We ran DFT (PBEsol) on tetragonal KNb3O7 [I-4m2] and found that its total magnetic moment is 0.00 μB per formula unit.

We ran HSE06 hybrid DFT on monoclinic Mn3FeB4 [Pm] and found that its total magnetic moment is 11.41 μB per formula unit.

We ran DFT (PBEsol) on tetragonal Mg2Co3O5 [I-4m2] (remark: another spin order may be lower) and found that its total magnetic moment is 7.02 μB per formula unit.

When monoclinic Cu2CoGeO5 [C2/m] is calculated with HSE06 hybrid DFT (remark: doubtful; another spin order may be lower), the total magnetic moment is 3.00 μB per formula unit.

We ran r2SCAN meta-GGA on tetragonal Fe5ZnAl9 [I4] and found that its total magnetic moment is 0.00 μB per formula unit.

We ran r2SCAN meta-GGA on orthorhombic Pd5Al [Pnma] and found that its total magnetic moment is 0.00 μB per formula unit.

When MnGe2Se4 [R-3m] is calculated with r2SCAN+rVV10, the total magnetic moment is 0.00 μB per formula unit.

We ran r2SCAN+rVV10 on tetragonal Hg2ZnIn6P5S4 [I-4m2] and found that its total magnetic moment is 0.00 μB per formula unit.